formula, space group, functional, result
trigonal Cd3Be3S2Se4, P3m1, DFT-r2SCAN, conventional cell volume 260.3 Å³; number of atoms in the cell 12
In2AlGa2P3S3, Pmm2, DFT-r2SCAN, conventional cell volume 255.5 Å³; number of formula units Z 1
rhombohedral Ba2Pd6ZnIn, R-3, DFT-r2SCAN, cell volume (hexagonal axes) 665.1 Å³; number of formula units Z 3; volume per atom 22.17 Å³
monoclinic TlAcO3, P21/m, DFT-r2SCAN, unit cell volume 195.4 Å³; number of atoms in the cell 10; volume per atom 19.54 Å³
tetragonal Pd2FeAl, I4/mmm, DFT-r2SCAN, unit cell volume 112.4 Å³; number of formula units Z 2; volume per atom 14.05 Å³
orthorhombic Ti2VSiP5, Pmn21, r2SCAN+rVV10, unit cell volume (36 atoms) 493.2 Å³
monoclinic C4H6Se4, P21/c, rVV10, volume of the conventional unit cell (Z = 2) 369.0 Å³
tetragonal KRb3Sr4BiAs3, I4mm, r2SCAN+SOC, unit cell volume 995.3 Å³; number of atoms in the cell 24